formula & space group & system & theory & remark & result \\
\hline
orthorhombic GdY$_{2}$PtAu$_{2}$In$_{3}$ & Amm2 & - & DFT (r2SCAN) & - & maximum ρλ over the transport axes 39.6 ×10⁻¹⁶ Ω m² \\
Ti2P & Pnnm & (230) surface & DFT (r2SCAN) & - & WF 3.46 eV \\
cubic Rb$_{6}$MnCl$_{8}$ & Fm$\bar{3}$m & - & r2SCAN+U+rVV10 & - & site-resolved magnetic moment (Mn) 4.55 Bohr magnetons \\
rhombohedral Zr$_{2}$MnFe$_{3}$ & R$\bar{3}$m & - & DFT (r2SCAN) & - & average energy of a set of vacancies 3.18 eV \\
triclinic CaCm(PO$_{4}$)$_{2}$ & P$\bar{1}$ & - & DFT (r2SCAN) & - & density of states at the Fermi level 0.41 per eV per atom \\
praseodymium gallium garnet (Pr$_{3}$Ga$_{5}$O$_{12}$) & - & ion: Cu, by: interstitial, directions: 1 & a search for hops corrected in HSE06 (with a learned potential, which alone relaxed some or all structures) & - & E$_{m}$ (Cu_i, lowest-barrier path, HSE06) 0.32 eV \\
tetragonal MgPbP$_{2}$ & I$\bar{4}$2d & +0.8% [001] uniaxial strain & GAM & - & electron effective mass m* 0.10 m0 \\
orthorhombic nitrogen & C222$_{1}$ & at p = 3 GPa & MACE-MPA-0+D3(BJ) (machine-learned potential) & - & minimum optical phonon frequency ω$_{min}$ at the Γ point (imaginary modes negative) 92.74 cm-1 \\
tetragonal TiTa$_{8}$ & I4/mmm & - & DFT (r2SCAN) & - & mean Bader basin volume V$_{Bader}$ of Ti 11.6 Å³; mean Bader basin volume V$_{Bader}$ of Ta 18.7 Å³ \\
Ga8BiSb7 & F-43m & (111) surface & r2SCAN+rVV10 & may be polar & E$_{surf}$ 0.86 J/m² \\
hexagonal Ta$_{3}$Ru$_{3}$GeSi$_{2}$ & P$\bar{6}$2m & - & DFT (PBEsol) & - & atomic volume 14.7 Å^3/atom \\
tetragonal CaNi$_{2}$Si$_{2}$ & I4/mmm & - & DFT (r2SCAN) & - & resistivity at 300 K with current parallel to a 14 uOhm cm; resistivity ρ$_{c}$ at T = 300 K 12 uOhm cm \\